Simulation summary

DFT (r2SCAN) predicts that Cd6S5Te [C2] has a unit cell volume (24 atoms) of 643.7 Å³ and a volume per atom of 26.82 Å³. DFT (PBEsol) gives Cu5Ir [Amm2] a unit cell volume (Z = 2) of 143.2 Å³. PET-OMat-S (machine-learned potential) predicts that Mn2Fe3Pt3Ni4 [Pm] has a cell volume V of 141.9 Å³, a number of atoms in the cell of 12 and a volume per atom of 11.83 Å³. DFT (PBEsol) predicts that ScPt2Pb [Fm-3m] has a conventional cell volume of 293.5 Å³ and a number of atoms in the cell of 16.